With r2SCAN, we obtain for Na(i) in a-InGaZnO4 (mean over sites, Fermi level at the valence band's top, against bcc Na) (remark: the same calculation in HSE06 failed its lab check; a learned potential made the glass) a formation energy in charge state +1 of -3.15 eV.

Calculations on Hf on Sn's site in amorphous ZnSnO3 (mean over sites, Fermi level at the valence band's top, against hcp Hf and grey Sn) with r2SCAN (remark: the same calculation in HSE06 failed its lab check; a learned potential made the glass) yield a formation energy in charge state +1 of -5.60 eV and a formation energy in charge state 0 of -5.60 eV.

With HSE06, we obtain for N(O) in a-SiO2 (mean over sites, Fermi level at the valence band's top, against N2 molecules and O2 molecules) (remark: this method failed its lab check; a learned potential made the glass; HSE06 spreads holes too much in silica) a formation energy in charge state +1 of 4.19 eV, a formation energy in charge state 0 of 5.38 eV and a formation energy in charge state -1 of 9.21 eV.

With r2SCAN, we obtain for Va(O) in a-Ga2O3 (mean over sites, Fermi level at the valence band's top, against O2 molecules) (remark: the same calculation in HSE06 failed its lab check; a learned potential made the glass) a formation energy in charge state +2 of -0.51 eV, a formation energy in charge state +1 of 2.16 eV, a formation energy in charge state 0 of 3.74 eV, a formation energy in charge state -1 of 7.40 eV and a formation energy in charge state -2 of 10.43 eV.